We ran r²SCAN on Zr3Pd4Zn2 (C2/m) and found that its unscreened Drude plasma frequency ħω_p is 2.96 eV, its lowest of the three principal unscreened plasma energies is 2.85 eV, its position of the lowest plasmon resonance is 12.46 eV, its LSPR quality factor −ε′/ε″ (λ = 633 nm) is 0.14, its total solar absorptance of an opaque surface is 44 % and its visible light transmittance of a 10 nm film is 32 %.
When MgAl11 (P6/mmm) is calculated with r²SCAN, the unscreened Drude plasma frequency ħω_p is 9.83 eV, the lowest of the three principal unscreened plasma energies is 9.37 eV, the position of the lowest plasmon resonance is 15.41 eV, the LSPR quality factor −ε′/ε″ (λ = 633 nm) is 2.9, the total solar absorptance of an opaque surface is 8 % and the visible light transmittance of a 10 nm film is 9 %.
When SrAg2Al10 (Fmmm) is calculated with r²SCAN, the unscreened Drude plasma frequency ħω_p is 6.27 eV, the lowest of the three principal unscreened plasma energies is 5.00 eV, the position of the lowest plasmon resonance is 13.94 eV, the LSPR quality factor −ε′/ε″ (λ = 633 nm) is 0.84, the total solar absorptance of an opaque surface is 20 % and the visible light transmittance of a 10 nm film is 12 %.
We ran r²SCAN on IrNiSrAs<sub>2</sub> (No. 119) and found that its unscreened Drude plasma frequency ħω_p is 4.29 eV, its lowest of the three principal unscreened plasma energies is 4.23 eV, its position of the lowest plasmon resonance is 15.85 eV, its LSPR quality factor −ε′/ε″ (λ = 633 nm) is 0.12, its total solar absorptance of an opaque surface is 47 % and its visible light transmittance of a 10 nm film is 44 %.
When PbAu<sub>2</sub>P<sub>2</sub> (No. 63) is calculated with r²SCAN, the unscreened Drude plasma frequency ħω_p is 5.05 eV, the lowest of the three principal unscreened plasma energies is 4.81 eV, the position of the lowest plasmon resonance is 12.52 eV, the LSPR quality factor −ε′/ε″ (λ = 633 nm) is 0.04, the total solar absorptance of an opaque surface is 43 % and the visible light transmittance of a 10 nm film is 33 %.
When Au<sub>3</sub>NiY<sub>2</sub> (No. 25) is calculated with r²SCAN, the unscreened Drude plasma frequency ħω_p is 4.82 eV, the lowest of the three principal unscreened plasma energies is 4.31 eV, the position of the lowest plasmon resonance is 11.53 eV, the LSPR quality factor −ε′/ε″ (λ = 633 nm) is 0.41, the total solar absorptance of an opaque surface is 40 % and the visible light transmittance of a 10 nm film is 35 %.
We ran r²SCAN on AlNi<sub>2</sub>Y<sub>2</sub> (No. 15) and found that its unscreened Drude plasma frequency ħω_p is 2.91 eV, its lowest of the three principal unscreened plasma energies is 2.50 eV, its position of the lowest plasmon resonance is 13.86 eV, its LSPR quality factor −ε′/ε″ (λ = 633 nm) is 0.29, its total solar absorptance of an opaque surface is 39 % and its visible light transmittance of a 10 nm film is 28 %.
We ran r²SCAN on PtCu2Zn8 (Imm2) and found that its unscreened Drude plasma frequency ħω_p is 6.52 eV, its lowest of the three principal unscreened plasma energies is 5.52 eV, its position of the lowest plasmon resonance is 13.19 eV, its LSPR quality factor −ε′/ε″ (λ = 633 nm) is 0.45, its total solar absorptance of an opaque surface is 26 % and its visible light transmittance of a 10 nm film is 21 %.
When SnPd<sub>7</sub> (No. 225) is calculated with r²SCAN, the unscreened Drude plasma frequency ħω_p is 3.59 eV, the LSPR quality factor −ε′/ε″ (λ = 633 nm) is 0.59, the total solar absorptance of an opaque surface is 32 %, the visible light transmittance of a 10 nm film is 26 % and the average interband ε₂ between 800 and 2500 nm is 63.
We ran r²SCAN on Pd8Cu2Te (C2/m) and found that its unscreened Drude plasma frequency ħω_p is 3.69 eV, its lowest of the three principal unscreened plasma energies is 3.28 eV, its LSPR quality factor −ε′/ε″ (λ = 633 nm) is 0.42, its total solar absorptance of an opaque surface is 34 %, its visible light transmittance of a 10 nm film is 23 % and its spectral width of the hyperbolic regime is 0.00 eV.
We ran r²SCAN on HfSc<sub>3</sub>GeSi<sub>7</sub> (No. 25) and found that its unscreened Drude plasma frequency ħω_p is 4.58 eV, its lowest of the three principal unscreened plasma energies is 2.75 eV, its position of the lowest plasmon resonance is 17.52 eV, its total solar absorptance of an opaque surface is 42 %, its visible light transmittance of a 10 nm film is 22 % and its spectral width of the hyperbolic regime is 0.00 eV.
When NiFeMnSi (No. 216) is calculated with r²SCAN, the unscreened Drude plasma frequency ħω_p is 4.57 eV, the position of the lowest plasmon resonance is 19.03 eV, the total solar absorptance of an opaque surface is 49 %, the visible light transmittance of a 10 nm film is 21 % and the average interband ε₂ between 800 and 2500 nm is 14.